Within DFT-LDA, In5GaSb3As3 (space group Cm, #8) is found to have a volume of the conventional unit cell (Z = 2) of 711.3 Å³.
Within r2SCAN+rVV10, Cu2Mo2S5 (space group P-1) is found to have a volume of the conventional unit cell of 1224 Å³, a number of formula units Z of 8 and a volume per atom of 17.00 Å³.
SnSiO4 (space group P312, #149) was studied in rigid-ion Morse (force field), where its volume of the conventional unit cell equals 485.7 Å³ and its number of formula units Z equals 4.
monoclinic HfO2 (space group P2_1/c, #14) was studied in GGA-PBEsol, where its volume of the conventional unit cell (12 atoms) equals 137.1 Å³ and its volume per atom equals 11.42 Å³.
In3GaN4 (indium gallium nitride) (space group Pmn2_1, #31) was studied in r²SCAN, where its volume of the conventional unit cell (16 atoms) equals 230.9 Å³.
Within MACE-MPA-0 (machine-learned potential), HfScMn4Al8 (space group P4/mmm) is found to have a volume of the conventional unit cell (Z = 1) of 210.5 Å³ and a volume per atom of 15.04 Å³.
Within GGA-PBEsol, intermetallic CoNiSn (space group P3m1, #156) is found to have a volume of the conventional unit cell of 79.76 Å³ and a number of formula units Z of 2.
Nb3Ir3Ge2Si (space group P-62m, #189) was studied in r²SCAN, where its volume of the conventional unit cell (9 atoms) equals 138.0 Å³ and its volume per atom equals 15.34 Å³.
Ni2GaAlS5 (space group P63mc) was studied in r2SCAN+rVV10, where its volume of the conventional unit cell equals 325.3 Å³ and its number of formula units Z equals 2.
Within r²SCAN, CaRuSb2Te6 (space group P2/m, #10) is found to have a volume of the conventional unit cell of 2483 Å³ and a number of formula units Z of 8.
Within GGA-PBEsol, MoS3 (space group Pbcn) is found to have a volume of the conventional unit cell of 754.9 Å³, a number of formula units Z of 8 and a volume per atom of 23.59 Å³.
Pb6Sn6S8Te3Se (space group Cm, #8) was studied in PET-OMAD-S (machine-learned potential), where its volume of the conventional unit cell (48 atoms) equals 1280 Å³.